Calculated properties

When the Zn3Rh4Hf (101) surface (space group #123) (a half layer of Zn termination above 2 Rh) is calculated with r2SCAN, the outer atoms move out from slab middle (Zn) is -0.13 Å.
We ran r2SCAN on the ZnO (10-10) surface (space group #186) (a half layer of ZnO termination above ZnO) and found that its outer atoms move out from slab middle (Zn) is -0.43 Å and its outer atoms move out from slab middle (O) is -0.07 Å.
When the AlMn (101) surface (space group #51) (Al termination above Mn and Al) is calculated with r2SCAN, the outer atoms move out from slab middle (Al) is -0.08 Å.
We ran r2SCAN on the AlAu4 (110) surface (space group #198) (Au termination above Au, Au, Au and AuAl) and found that its outer atoms move out from slab middle (Au) is -0.57 Å.
We ran r2SCAN on the AuY6S5 (001) surface (space group #12) (a half layer of AuS2 termination above 3 Y) and found that its outer atoms move out from slab middle (S) is -0.18 Å and its outer atoms move out from slab middle (Au) is 0.06 Å.
We ran r2SCAN+rVV10 on the Y6AsP2Te3 (001) surface (space group #12) (a half layer of Te termination above 3 Y) and found that its outer atoms move out from slab middle (Te) is -0.02 Å.
When the NiLaSb2 (100) surface (space group #129) (NiLaSb2 termination above NiLaSb2) is calculated with r2SCAN, the outer atoms move out from slab middle (La) is -0.12 Å and the outer atoms move out from slab middle (Ni) is -0.37 Å.
When the M'-type TaLuO4 (11-1) surface (O termination above O, O and TaO) is calculated with r2SCAN, the outer atoms move out from slab middle (O) is 0.12 Å.
We ran r2SCAN on the Cu2LiSi (111) surface (space group #225) (a half layer of Li termination above Cu) and found that its outer atoms move out from slab middle (Li) is 0.15 Å.
When the IrSc2BiO8 (010) surface (space group #65) (2 O termination above BiSc2IrO4) is calculated with r2SCAN, the outer atoms move out from slab middle (O) is 0.04 Å.
We ran r2SCAN+rVV10 on the GeBr2F10 (001) surface (space group #14) (a half layer of F termination above a half layer of F, Br, F, F, a half layer of F, F, Ge, F, a half layer of F and F) and found that its outer atoms move out from slab middle (F) is 0.05 Å.
We ran r2SCAN+rVV10 on the GdKS2 (10-11) surface (space group #166) (a half layer of K termination above S) and found that its outer atoms move out from slab middle (K) is 0.06 Å.